Simulation summary

According to r2SCAN+U, MgV(CO3)2 (#148) (calculated at 300 K) has a lattice thermal conductivity within one 100 nm grain (a) of 14 W/(m K), a lattice thermal conductivity within one 100 nm grain (b) of 14 W/(m K) and a lattice thermal conductivity within one 100 nm grain (c) of 11 W/(m K). At the HSE level, CaNaAuGeS4 (#5) (-4.5% equibiaxial strain in (010)) shows a longest distance from Ca to its first shell of neighbours of 3.725 Å and a strain normal to the (010) plane of 3.903 %. According to r2SCAN+rVV10, C8H7NdO9 (#2) (remark: 4f levels left out) has an energy above hull of 126 meV/atom and a density of 2.74 g/cm³. At the HSE level, neutral B_{i} in Zr2MoB6 (#191) (periodic cell with 27 atoms) shows a density of states within about 0.4 eV of the Fermi level of 0.289 states/eV per atom. According to r²SCAN, AgCuIrO4 (#74) has a states at Fermi level with spin-orbit coupling of 0.56 per eV per atom. According to HSE, Al2WO6 (P42/mnm) has a calculated least direct gap of 3.05 eV and a calculated band gap with spin-orbit coupling of 3.04 eV. At the r2SCAN+U+rVV10 level, Cs3WCl8 (#36) shows a sizes of spin moments (with spin-orbit coupling, W) of 0.66 μB and a net spin moment (with spin-orbit coupling) of 0.98 μB per formula unit. At the GGA-PBEsol level, ordered AlAs0.2Sb0.8 (#82) shows a formation energy of -0.2 eV per atom. According to r²SCAN, Cs2Cu2TiTe4 (#21) has a shear modulus of 16 GPa and a Young's modulus of 39 GPa. At the r2SCAN+U level, CaV2O5 (Pmmn) shows a bulk over shear modulus of 1.64, a longitudinal sound speed of 6.28 km/s, a transverse sound speed of 3.64 km/s, a mean sound speed of 4.04 km/s, a Debye temperature of 518 K and a minimum lattice thermal conductivity of 1.4 W/(m K). According to r²SCAN, PdPtCu2 (#123) has a states at the Fermi level per eV per atom of its element (Pd 4d) of 0.56, a states at the Fermi level per eV per atom of its element (Pt 5d) of 0.85 and a states at the Fermi level per eV per atom of its element (Cu 3d) of 0.38. According to r²SCAN, RbCuTe3 (001) (#15) (film 7.7 angstroms in thickness) has a surface ionization energy of 4.8 eV. At the HISS level, FrRbMnF6 (110) (#216) (film 6.3 angstroms in thickness) shows a net magnetic moment of 0.3 μB per atom. At the r²SCAN level, Ga4BAs4Sb (#160) shows a lowest optical phonon at the zone centre (negative if imaginary) of 41.65 cm⁻¹. According to r2SCAN+rVV10, fcc Co (110) on a cubic C (110) substrate, lattice match 3 has a shortest distance across of 2.06 Å. At the r²SCAN level, Zr4CuGe (P4/mcc) shows a reflectance (450 nm) of 46 %, a reflectance (550 nm) of 56 %, a reflectance (633 nm) of 56 % and a reflectance (650 nm) of 56 %.